Calculated properties

When RbZnAuS2 (Cmme) is calculated with hybrid DFT (HSE06), the energy of formation is -0.87 eV/atom.

When C5H16ClN2O4PPd (P-1) is calculated with r²SCAN+rVV10, the energy of formation is -0.59 eV/atom.

We ran DFT (r2SCAN) on ZnAl2Se4 (Cm) and found that its energy of formation is -0.84 eV/atom.

When Hf$_2$IrCu (Fm$\bar{3}$m) is calculated with DFT (r2SCAN), the energy of formation is -0.60 eV/atom.

When Sc$_3$SnTe$_2$ (Immm) is calculated with rev-vdW-DF2, the energy of formation is -1.08 eV/atom.

When a random substitutional alloy of SrZr$_{0.125}$Sn$_{0.875}$O$_3$ (Pnma) is calculated with DFT (r2SCAN), the energy of formation is -2.62 eV/atom.

When NbMo$_2$Se$_4$Te$_2$ (P3m1) is calculated with DFT (LDA) (remark: doubtful: it includes the strain energy of another functional's geometry), the energy of formation is -0.59 eV/atom.

When K$_5$CmMo$_4$O$_{16}$ (P2/m) is calculated with DFT (r2SCAN), the energy of formation is -2.42 eV/atom.

We ran r²SCAN+U on CuCoB2O5 (P42/mcm) and found that its energy of formation is -1.77 eV/atom.

We ran DFT (LDA) on VWIrAu (Pmmm) and found that its energy of formation is -0.06 eV/atom.

We ran DFT (r2SCAN) on ScHf$_5$ (P$\bar{6}$2m) and found that its energy of formation is -0.01 eV/atom.

We ran DFT (r2SCAN) on K3CrH7 (Fmm2) and found that its energy of formation is -0.24 eV/atom.

We ran r²SCAN+rVV10 on FrTbTe2 (R-3m) and found that its energy of formation is -1.63 eV/atom.

When BaSrGa$_2$ (C2) is calculated with PET-MAD-S 1.6 (machine-learned potential), the energy of formation is -0.48 eV/atom.

When LiNb$_2$O$_5$ (P$\bar{1}$) (NSP calculation) is calculated with DFT (r2SCAN), the energy of formation is -2.73 eV/atom.

When BaSrSc$_4$O$_8$ (P1) is calculated with DFT (PBEsol), the energy of formation is -3.25 eV/atom.